When Li₃Co₅O₈ (lithium cobalt oxide) (C2/m) is calculated with r2SCAN+U, the density is 5.51 g/cm³ and the energy above competing phases is 96 meV/atom.
We ran DFT (r2SCAN) on Ru₂NbO₆ (ruthenium niobium oxide) (P4₂/mnm) and found that its density is 6.59 g/cm³, its energy above competing phases is 36 meV/atom, its cohesive energy is 5.79 eV/atom and its states at Fermi level is 0.44 per eV per atom.
We ran DFT-PBEsol on AuTa intermetallic (P4/mmm) and found that its density is 18.53 g/cm³, its mean distance to the nearest neighbour is 2.867 Å, its lattice constant a is 2.867 Å, its lattice constant c is 4.122 Å and its mean distance from the Ta site to its 12 nearest neighbours is 2.883 Å.
When MnBrF (Pmn21) is calculated with r2SCAN+U+rVV10, the density is 4.66 g/cm³.
When BaRhSb (P-6m2) is calculated with DFT (r2SCAN), the density is 6.82 g/cm³, the cohesive energy is 4.13 eV/atom and the states at Fermi level is 0.97 per eV per atom.
We ran DFT (r2SCAN) on AcRhSb (actinium rhodium antimonide) (Pnma) and found that its density is 9.90 g/cm³, its energy above competing phases is 50 meV/atom, its cohesive energy is 4.82 eV/atom and its states at Fermi level is 0.85 per eV per atom.
When bismuth vanadate (BiVO₄) (P6₄22) is calculated with DFT-PBE, the density is 5.15 g/cm³ and the cohesive energy is 5.30 eV/atom. Experiment gives BiVO4 (pucherite, Pbcn) a density of 6.57 g/cm³ (calculated from X-ray cell).
We ran DFT (r2SCAN) on Mn₃Sb₂Te (Cmcm) and found that its density is 6.51 g/cm³, its energy above competing phases is 70 meV/atom, its cohesive energy is 3.12 eV/atom and its states at Fermi level is 0.44 per eV per atom.